Simulation summary

Ag2RuBr6 (R-3, No. 148)
functional: revTPSS
magnetic moment per formula unit: 1.98 μB

NaNbO2 (P63/mmc, No. 194)
functional: r²SCAN
magnetic moment per formula unit: 0.00 μB

Sr3Ag2Te2 (R-3m)
functional: GGA-PBE
magnetic moment per formula unit: 0.00 μB

SrMg2Bi2 (P-3m1, No. 164)
functional: r²SCAN
magnetic moment per formula unit: 0.00 μB

AlSiO2(PO4) (P1, No. 1)
functional: r²SCAN
magnetic moment per formula unit: 0.00 μB

LuMgGaO4 (R3m, No. 160)
functional: r²SCAN
magnetic moment per formula unit: 0.00 μB

UFe2Si2 (I4/mmm, No. 139)
functional: r²SCAN
magnetic moment per formula unit: 2.17 μB

LaGdCoAlO6 (Pm, No. 6)
functional: r²SCAN+U
remark: the magnetic order is undecided
magnetic moment per formula unit: 7.0 μB

KBa2Cr4P4 (I4mm)
functional: r²SCAN+rVV10
remark: the magnetic order is undecided
magnetic moment per formula unit: 0.00 μB

TlCl (R-3m, No. 166)
functional: HSE06+D3
magnetic moment per formula unit: 0.00 μB

TmAu (Pm-3m, No. 221)
functional: PBE+D3+U
remark: other calculations of this phase find no net moment
magnetic moment per formula unit: 1.46 μB

GdScO3 (Pnma)
functional: PBEsol+SOC
remark: other calculations of this phase find no net moment
magnetic moment per formula unit: 6.95 μB